formula	symmetry	method	result
D022 Al<sub>3</sub>V	I4/mmm	r2SCAN	unit-cell volume 115.3 Å³; number of formula units Z 2
hexagonal NaGeAs	P6<sub>3</sub>mc	r2SCAN+rVV10	unit-cell volume (6 atoms) 138.5 Å³
trigonal BiPd<sub>2</sub>Te<sub>3</sub>	P-3m1	PBEsol	unit-cell volume (Z = 2) 295.1 Å³
cubic AuNi<sub>4</sub>Hf	F-43m	BLYP	unit-cell volume 331.9 Å³; number of formula units Z 4
monoclinic TiCaF<sub>5</sub>	C2/c	r2SCAN+U	unit-cell volume (Z = 4) 418.6 Å³; volume per atom 14.95 Å³
Li2SeO4·H2O	P21	r2SCAN	unit-cell volume (Z = 2) 223.4 Å³
rhombohedral WZnMg<sub>2</sub>O<sub>6</sub>	R3	HSE06	unit-cell volume (hexagonal axes, 30 atoms) 319.5 Å³
hexagonal PbBa<sub>2</sub>Br<sub>3</sub>I<sub>3</sub>	P-62m	PBEsol	unit-cell volume (9 atoms) 304.8 Å³